Simulation summary

When Al2Ag6Mg in P4_2/mnm is calculated with DFT-r2SCAN, the energy above hull is 31 meV/atom, the cohesive energy is 2.98 eV/atom, the states at Fermi level is 0.25 per eV per atom, the unenhanced Sommerfeld coefficient is 5.40 mJ/(mol K²) and the density is 7.96 g/cm³.
We ran DFT-r2SCAN on Al2GaZnAg in P2_1/m and found that its energy above hull is 93 meV/atom, its cohesive energy is 2.80 eV/atom, its states at Fermi level is 0.28 per eV per atom, its unenhanced Sommerfeld coefficient is 3.25 mJ/(mol K²) and its density is 5.84 g/cm³.
When Ti4CN3 in P2/c is calculated with DFT-r2SCAN, the energy above hull is 0.0 meV/atom, the cohesive energy is 6.82 eV/atom, the states at Fermi level is 0.32 per eV per atom, the unenhanced Sommerfeld coefficient is 6.08 mJ/(mol K²) and the density is 5.29 g/cm³.
When Y4MgSe5 in I4/m is calculated with DFT-r2SCAN, the energy above hull is 83 meV/atom, the cohesive energy is 4.95 eV/atom, the states at Fermi level is 0.40 per eV per atom, the unenhanced Sommerfeld coefficient is 9.5 mJ/(mol K²) and the density is 5.51 g/cm³.